First-principles data

monoclinic RbH2PO3 [P2_1/c], Ca-for-Rb substitution, Wyckoff 4e, x = 0.05, y = 0.02, z = 0.23, equilibrated with the competing phases the compound would decompose into; r2SCAN with HSE06 band edges; defect formation energy of the +1 charge state for EF at the valence band edge -2.75 eV; defect formation energy of the 0 charge state for EF at the valence band edge 3.58 eV; defect formation energy of the -1 charge state for EF at the valence band edge 9.20 eV
YSbSe3 [P21/m], Zr on Y's site, in the growth that favours it most; r2SCAN+rVV10 with HSE06 band edges (remark: further charges may be stable); defect formation energy of the +1 charge state for EF at the valence band edge -0.28 eV
zinc-blende GaP [F-43m], C-for-P substitution, Δμ at the growth limit of lowest defect ΔHf; r2SCAN with HSE06 band edges; defect formation energy of the 0 charge state for EF at the valence band edge 2.30 eV; defect formation energy of the -1 charge state for EF at the valence band edge 2.36 eV
Li2Ti6O13 [C2/m], Ti on Li's site, in the growth that favours it most; r2SCAN with HSE06 band edges; defect formation energy of the +3 charge state for EF at the valence band edge -8.37 eV; defect formation energy of the +2 charge state for EF at the valence band edge -6.08 eV
rhombohedral thallium lutetium telluride (TlLuTe2) [R-3m], Fe-for-Lu substitution, Δμ at the growth limit of lowest defect ΔHf; r2SCAN+rVV10 with HSE06 band edges (remark: further charges may be stable); defect formation energy of the -1 charge state for EF at the valence band edge 0.45 eV; defect formation energy of the -2 charge state for EF at the valence band edge 1.07 eV; defect formation energy of the -3 charge state for EF at the valence band edge 2.17 eV
beta-Li3BN2, N-on-B antisite, Δμ at the growth limit of lowest defect ΔHf; r2SCAN with HSE06 band edges; defect formation energy of the -4 charge state for EF at the valence band edge 18.08 eV
orthorhombic tantalum nickel sulfide (Ta2Ni3S8) [Pbam], Ni-site vacancy, Wyck. 2a, frac. coords. 0 0 0, most defect-favoring growth limit; r2SCAN with HSE06 band edges; defect formation energy of the 0 charge state for EF at the valence band edge 1.89 eV; defect formation energy of the -2 charge state for EF at the valence band edge 3.17 eV
orthorhombic strontium indium phosphide (Sr3In2P4) [Pnnm], Dy-for-Sr substitution, Wyck. 2a, frac. coords. 0 0 0, most defect-favoring growth limit; r2SCAN+rVV10 with HSE06 band edges; defect formation energy of the +1 charge state for EF at the valence band edge -0.23 eV; defect formation energy of the 0 charge state for EF at the valence band edge 1.09 eV